Computed values

r²SCAN+rVV10 gives In2TeSe2 [C2] a net magnetic moment per formula unit of 0.00 μB.

r²SCAN+rVV10 gives AgAlTe2 [I-42d] a net magnetic moment per formula unit of 0.00 μB.

WC gives Fe3 Pt2 [I4/mmm, no. 139] a net magnetic moment per formula unit of 8.67 μB.

r2SCAN gives Lu5 Sb1 Te4 [R-3m, no. 166] a net magnetic moment per formula unit of 0.00 μB.

r²SCAN+rVV10 gives O7 Ru2 W1 [P2<sub>1</sub>, no. 4] a net magnetic moment per formula unit of 0.00 μB.

r2SCAN predicts that Al1 F6 Li1 Rb2 [Fm-3m, no. 225] has a net magnetic moment per formula unit of 0.00 μB.

r²SCAN+rVV10 gives C2 O5 Rh1 [P6<sub>3</sub>/mmc, no. 194] (remark: the magnetic order is undecided) a net magnetic moment per formula unit of 1.73 μB.

PBEsol predicts that Na2 S4 Si1 Zn1 [Pc, no. 7] has a net magnetic moment per formula unit of 0.00 μB.

r2SCAN predicts that Cr3V2S6Cl2 [P-3m1] (remark: the magnetic order is undecided) has a net magnetic moment per formula unit of 0.00 μB.

PBEsol gives Rh4 Ru5 [I4/mmm, no. 139] a net magnetic moment per formula unit of 0.00 μB.

r²SCAN+rVV10 gives Ag1 S2 Tm1 [Pmc2<sub>1</sub>, no. 26] (remark: 4f moments left out) a net magnetic moment per formula unit of 0.00 μB.

PBE0 gives Li2CO3 [P61] a net magnetic moment per formula unit of 0.00 μB.

SCAN predicts that Co1 Pd1 [Pm-3m, no. 221] (remark: other calculations of this phase find no net moment) has a net magnetic moment per formula unit of 2.39 μB.

HSE06 predicts that CrS [Pbcm] has a net magnetic moment per formula unit of 0.00 μB.

r²SCAN+U gives Mo1 O4 Pd1 [Cmmm, no. 65] a net magnetic moment per formula unit of 0.00 μB.

r2SCAN gives PrSi (praseodymium monosilicide) [Pnma, no. 62] (remark: 4f moments left out) a net magnetic moment per formula unit of 0.00 μB.

r²SCAN+U gives Sr8Fe2Ru2O13 [C2/m] a net magnetic moment per formula unit of 0.00 μB.

rev-vdW-DF2 predicts that SbSeI (antimony selenoiodide) [Pnma, no. 62] has a net magnetic moment per formula unit of 0.00 μB.

PBEsol gives NiMnCr4Se8 [F-43m] (remark: doubtful; another spin order may be lower) a net magnetic moment per formula unit of 15.00 μB.

r2SCAN gives Al1 Pt1 Yb1 [Pnma, no. 62] a net magnetic moment per formula unit of 0.00 μB.

r²SCAN+rVV10 predicts that AgSnBSe4 [I-4] has a net magnetic moment per formula unit of 0.00 μB.

HISS gives LaCoNiAs2 [I-4m2] (remark: other calculations of this phase find no net moment) a net magnetic moment per formula unit of 1.57 μB.

r2SCAN gives RuPt8 [I4/mmm] a net magnetic moment per formula unit of 5.55 μB.

r2SCAN predicts that C1 Nb3 [P6<sub>3</sub>22, no. 182] has a net magnetic moment per formula unit of 0.00 μB.

r²SCAN+U+rVV10 gives MnTeCl6 [C2/m] a net magnetic moment per formula unit of 0.00 μB.

r2SCAN gives La4Ge3 [I-43d] a net magnetic moment per formula unit of 0.00 μB.

r²SCANh gives Ca16 Ga1 Ge15 O48 [P-1, no. 2] a net magnetic moment per formula unit of 0.00 μB.

r²SCAN+rVV10 predicts that Rb2PdI4 [P4/mmm] has a net magnetic moment per formula unit of 0.00 μB.

BLYP predicts that Fe4STe3 [Pmm2] (remark: doubtful: it relaxed to a cell whose proportions differ from the given one's by over 8%; another spin order may be lower) has a net magnetic moment per formula unit of 10.58 μB.

r2SCAN gives Fe1 O7 Ta2 [Cm, no. 8] a net magnetic moment per formula unit of 0.00 μB.

r2SCAN gives Pt4 S3 Se1 [I-42m, no. 121] a net magnetic moment per formula unit of 0.00 μB.

r²SCAN+rVV10 gives Cl7 K2 Pu2 [Cmmm, no. 65] a net magnetic moment per formula unit of 11.0 μB.